B-niobia (space group C2/c), oxygen 1s core state, reference: IrO2, in space group 136 by DFT (r2SCAN) => binding energy from the valence band top 527.79 eV, binding energy shift -2.21 eV, initial state part of the shift -3.32 eV, screening part of the shift 1.11 eV
tetragonal YOF (space group P4/nmm), F 1s core level by hybrid DFT (HSE06) => binding energy from the valence band top 681.71 eV